Calculated properties

Calculations on Ga [Cmce] (+1.8% shear strain between [010] and [001]) with r²SCAN yield a density of states within about 0.2 eV of the Fermi level of 0.173 states/eV per atom, a mean Fermi velocity of 8.526 10⁵ m/s, a Drude plasma energy (mean over directions) of 5.550 eV, a resistivity times mean free path, ρλ (mean over directions) of 20.05 10⁻¹⁶ Ω m², an energy relative to the unstrained cell of 0.953 meV/atom and a shear stress of 0.879 GPa.
With r²SCAN, we obtain for cubic dicalcium stannide a formation energy of -0.8 eV/atom.
Calculations on Rh6TiTa [#225] with PBEsol yield a longitudinal speed of sound in a polycrystal of 6.256 km/s, a transverse speed of sound in a polycrystal of 3.576 km/s and an elastic Debye temperature of 491.1 K.
Calculations on PtMg2Ca [#63] with r²SCAN yield a volume of 23 Å³/atom.
Calculations on KMgCrF6 [R3m] with r2SCAN+U yield a calculated band gap of 3.5 eV.
Calculations on K6O4 [#12] with HSE06 yield a calculated band gap of 3.4 eV.
With r²SCAN, we obtain for C14 Be2Re a highest vibration at Γ, without the longitudinal shift of 753 cm⁻¹, a lowest optical vibration of 134 cm⁻¹ and a root-mean-square frequency of the vibrations of 464 cm⁻¹.
Calculations on K2SeS2 [#36] with r²SCAN yield a density of 2.62 g/cm³, an energy above competing phases of -4 meV/atom and a cohesive energy of 2.99 eV/atom.
With PBEsol, we obtain for In2Au2Li3Na [#115] (wavelength: 633, thickness: 10) a least plasma energy over polarisations of 6.40 eV, a width of the clear window above the lowest plasmon of 0.00 eV, a reflectance at 633 nm of 86 %, a plasmonic quality −ε1/ε2 at 633 nm of 3.51, a lightness L* of 90 and a redness a* of -10.
With r²SCAN, we obtain for K3VO4 [Pmn21] a formation energy of -2.3 eV/atom.
With PBEsol, we obtain for CuGe2P2 [#82] a volume of 19 Å³/atom.
Calculations on PdCs2C2 [#164] with PBEsol yield a bulk modulus of 33 GPa.
With a learned potential, at 300 K with vibrations, on a structure that the potential relaxed and DFT didn't, we obtain for Mo3Cs2As3 [#187] a volume at 300 K with vibrations by a learned potential of 27.82 Å³ per atom.
Calculations on NiCo5Ce3 [#74] with PBE yield a formation energy of -0.3 eV/atom.
With LDA against the same mixture, we obtain for ZnLi4F6 [#5] (compare: mixture) an energy in LDA above the mixture of its competing phases of 26 meV per atom.
With r²SCAN, we obtain for PbLi2SiS4 [#121] a density of 3.84 g/cm³, an energy above competing phases of -6 meV/atom and a cohesive energy of 3.90 eV/atom.
With PBEsol against the same mixture, we obtain for NaOs2P2 [I4/mmm] (compare: mixture) an energy in PBEsol above the mixture of its competing phases of 47 meV per atom.
With PBEsol, we obtain for the V_Pt^0 defect in A15 PtCr3 (32-atom cell) a mean outward shift of the defect site's first shell of neighbours of -0.152 Å and a largest shift of a host atom of 0.154 Å.
With HSE06, we obtain for InScN2 [#115] (+1% biaxial strain in the (001) plane) a calculated band gap of 2.4 eV.
Calculations on HgMn4Te4 [I4/mmm] (transition: Néel) with r2SCAN linear response, mean field yield a mean-field Néel temperature by linear response of 1021 K.
With SevenNet-0 (machine-learned potential), we obtain for GaInAg2 [#123] (remark: doubtful: it relaxed to a cell whose proportions differ from the given one's by over 8%) an elastic constant C11 of 66.08 GPa, an elastic constant C12 of 57.30 GPa, an elastic constant C13 of 58.23 GPa, an elastic constant C33 of 81.92 GPa and an elastic constant C44 of 0.30 GPa.
With r2SCAN+rVV10, we obtain for caesium metagermanate [#12] a magnetic moment of 0.0 μB/atom.
With an optimally tuned hybrid (PBE-based), we obtain for lithium hexafluorophosphate [#148] a calculated excess of the least direct gap over the band gap, by the optimally tuned hybrid of 0.00 eV, a tuned share of exact exchange at short range of 48.8 % and a spread of the Wannier function that it's tuned on of 2.30 Å².
With PBEsol, we obtain for KIrAs [P4/nmm] a resistivity at 300 K of 56 μΩ cm.